At the r²SCAN+rVV10 level, K3TlBr6 (P21/c) shows an energy above hull of 4 meV/atom, a cohesive energy of 2.83 eV/atom, a density of 3.91 g/cm³ and a formation energy with spin-orbit coupling of -1.422 eV/atom.

According to DFT-r2SCAN, RbBiO2 (C2/c) has an energy above hull of 0.0 meV/atom, a cohesive energy of 3.64 eV/atom, a density of 6.34 g/cm³ and a formation energy with spin-orbit coupling of -1.376 eV/atom.

At the DFT-r2SCAN level, KAl(CO3)2 (R-3) shows an energy above hull of 0.0 meV/atom, a cohesive energy of 5.76 eV/atom and a density of 2.72 g/cm³.

At the r²SCAN+rVV10 level, C12H14N2O6P2Zn (P-1) shows an energy above hull of 140 meV/atom, a cohesive energy of 4.92 eV/atom and a density of 1.96 g/cm³.

According to r²SCAN+rVV10, C7H10CuF6NS2 (C2/c) has an energy above hull of 305 meV/atom, a cohesive energy of 4.21 eV/atom and a density of 2.02 g/cm³.

At the DFT-r2SCAN level, ZnSn2F6 (P21/c) shows an energy above hull of 22 meV/atom, a cohesive energy of 3.92 eV/atom, a density of 4.21 g/cm³ and a formation energy with spin-orbit coupling of -2.439 eV/atom.

At the r²SCAN+rVV10 level, K2U2SnTe6 (C2/m) shows an energy above hull of 29 meV/atom, a cohesive energy of 3.92 eV/atom, a density of 5.63 g/cm³ and a formation energy with spin-orbit coupling of -0.976 eV/atom.

According to r²SCAN+rVV10, CsLiMnSe2 (I-4m2) has an energy above hull of 0.0 meV/atom, a cohesive energy of 3.60 eV/atom and a density of 4.46 g/cm³.